First-principles data

MgPSeS2 [C2/m], Mg vacancy (V_Mg) / r2SCAN+rVV10 with HSE06 band edges (remark: further charges may be stable) / trap level E_t − E_v (+1/+2) 0.09 eV / trap depth E_c − E_t (+1/+2) 3.36 eV / trap level E_t − E_v (0/+1) 0.57 eV / trap depth E_c − E_t (0/+1) 2.88 eV / trap level E_t − E_v (-1/0) 0.84 eV / trap depth E_c − E_t (-1/0) 2.61 eV
FrAsH [C2/m] / r2SCAN+rVV10 / electron mass parallel to the b-axis 0.32 m₀ / electron effective mass at 31° from [101] 0.33 m₀ / electron effective mass at 14° from [10−1] 0.37 m₀
Si0.0625Ge0.9375/Si0.9375Sn0.0625 on Si0.375Ge0.625(001) / HSE06 with spin–orbit coupling / conduction band offset (Si0.9375Sn0.0625 relative to Si0.0625Ge0.9375) -0.579 eV / valence band offset (Si0.0625Ge0.9375 relative to Si0.9375Sn0.0625) 0.594 eV / calculated E_g(Si0.0625Ge0.9375) 0.769 eV / calculated E_g(Si0.9375Sn0.0625) 0.784 eV
Mo2ZrO8 [C2/m] / r2SCAN and r2SCAN+rVV10 / max. polar LO freq. 991 cm^-1
Rb4KH5 [R-3m], -3% biaxial strain in the (0001) plane / PET-OMat-S (machine-learned potential) / volume per atom 25.5 Å³ per atom
IrFeMn6 [P4/mmm] / r2SCAN with spin–orbit coupling / magnetic anisotropy energy density 3.43 MJ/m³ / magnetocrystalline anisotropy field μ₀H_A 9.1 T / dimensionless magnetic hardness (κ) 2.18 / theoretical limit of the magnetic energy product (BH)_max 180 kJ/m³ / magnetization due to electron spin 0.95 T
amorphous O60Zn20Sn20, Sn vacancy (V_Sn), mean over sites, Fermi level at the valence band's top, against grey Sn / r²SCAN (remark: the same calculation in HSE06 failed its lab check; a learned potential made the glass) / E_f (q = -2) 8.77 eV / E_f (q = -3) 9.70 eV / E_f (q = -4) 10.52 eV
La3CoIn [R-3c] / r²SCAN / calculated VBM–CBM gap 0.00 eV
α-PbO2-type SnO2 [Pbcn], Sn vacancy / r2SCAN with HSE06 band edges / trap level E_t − E_v (-4/-3) 2.84 eV
Al3Zr5C [P6_3/mcm], (10-11) surface plane, top layer a half layer of ZrAl, then ZrAl and Zr / r²SCAN / vacuum work function 3.60 eV
SnCe2K2Se6 [C2/m] / r2SCAN+rVV10 / centre of gravity of the occupied Sn 5s states with respect to the top of the valence band -5.06 eV / Sn 5p electron count per atom (filled states) 1.7 / Se 4p electron count per atom (filled states) 4.6 / centre of gravity of the occupied Se 4p states with respect to the top of the valence band -1.96 eV
Pd5Zn [Cmmm] / r2SCAN with spin–orbit coupling / magnetization due to electron spin 0.06 T
InScSe2 [P6_3/mmc], -1% (0001) biaxial strain / HSE06 / frequency of the lowest Γ-point optical mode (negative values denote imaginary frequencies) 36.24 cm^-1
SnGaPt2Sr [P2_1/m] / r²SCAN / abs. cross section per particle volume (small sphere in water, 400–700 nm) 26 μm²/μm³ / abs. cross section per particle volume (small sphere in water, 700–1350 nm) 5.2 μm²/μm³
IrCs4O4 [C2/m] / r²SCAN / high-frequency edge of the phonon DOS 695 cm^-1 / mean phonon frequency 199 cm^-1 / Debye temperature θ_D from the average phonon frequency 383 K / widest gap in the phonon density of states 154 cm^-1 / vibrational zero-point energy 37.1 meV per atom / specific heat c_v at 298 K 0.253 kJ/(kg K)
WZn3N4 [I-42m] / GGA-PBEsol / frequency of the lowest Γ-point optical mode (negative values denote imaginary frequencies) 141.0 cm^-1 / lattice thermal conductivity at 300 K, averaged over x, y and z 41.68 W/m-K / phonon thermal conductivity perpendicular to the c-axis at 300 K 41.41 W/m-K / isotopically pure lattice thermal conductivity κ_pure at 300 K, averaged over x, y and z 47.02 W/m-K
Zn35Pd2O39 [P3] / HSE06 / volume per atom 11.7 Å³ per atom
YPd3Cu8 [P3m1] / r²SCAN / volume per atom 13.5 Å³ per atom
PtCuI6 [C2/m] / rev-vdW-DF2 / volume per atom 32.0 Å³ per atom
In3NP2 [P63mc] / GGA-PBEsol / frequency of the lowest Γ-point optical mode (negative values denote imaginary frequencies) 31.39 cm^-1
Sc2Ca2O5 [P4/mmm] / SCAN+rVV10 / volume per atom 13.5 Å³ per atom
Ir2P (110) (Fm-3m) on CoGa (110) (Pm-3m) / r2SCAN+rVV10 / work of separation 4.00 J/m2 / shortest nearest-neighbor distance across the interface 2.38 angstrom / contact potential difference 0.14 eV
Nb2Pt, (101) film, about 12 Å thick, with Hf for the outermost Nb / HSE12s / density of electronic states g(E) within roughly 0.2 eV on either side of the Fermi level 0.820 states/eV per atom
PtBaSb [P-6m2] / PBEsol with spin–orbit coupling / temperature coefficient of resistance (TCR) at 300 K 0.34 % per K / electrical resistivity at 77 K 13 uOhm cm / resistivity of a 8 nm nanowire along the most favorable of the three axes at 300 K 50 uOhm cm / current-weighted MFP at 300 K 3.2 nm / transport relaxation time τ_tr (Drude model, 300 K) 5.0 fs / Wiedemann–Franz estimate of κ_e at T = 300 K 13 W/m-K
Bi6Rh7Ca4 [Im-3m] / r²SCAN / rigidity modulus 52.8 GPa / elastic modulus (E) 134 GPa / Poisson ratio 0.27 / ρ 9.90 g cm⁻³ / bulk modulus 96.9 GPa / universal anisotropy index A^U 0.00
TaLuS4 [C2/c] / PET-MAD-S 1.6 (machine-learned potential) / frequency of the lowest Γ-point optical mode (negative values denote imaginary frequencies) 69.16 cm^-1
NbRb2Br5Cl [I4mm] / r2SCAN+rVV10 / largest spin magnetic moment in an atom-centered sphere 0.61 μ_B
RhTlF5 [C2/c] / r²SCAN / m_e* 35.00 m₀
RuScYO6 [P-31c] / r²SCAN / first-neighbor distance r(Ru–O) 1.91 angstrom / first-neighbor distance r(Sc–O) 2.09 angstrom / first-neighbor distance r(Y–O) 2.28 angstrom
Nb4SrBaO12 [P2/m], (100) plane strained biaxially by +2.4%, remaining dimensions unchanged / GGA-PBEsol (remark: doubtful) / hole conductivity effective mass (directional harmonic mean) 1.791 m₀
CaAs2 [P2_1/m] / GGA-PBEsol / modulus of rigidity (Hill average) 27.24 GPa / Hill-averaged Young's modulus 69.18 GPa / ν_H 0.270 / longitudinal wave speed c_L in a polycrystal 4.262 km/s / polycrystalline transverse sound velocity 2.392 km/s / elastic-constant Debye temperature T_D 282.5 K
Rh2Mo [Pnma] / r²SCAN / abs. cross section per particle volume (small sphere in water, 400–700 nm) 6.2 μm²/μm³ / abs. cross section per particle volume (small sphere in water, 700–1350 nm) 2.4 μm²/μm³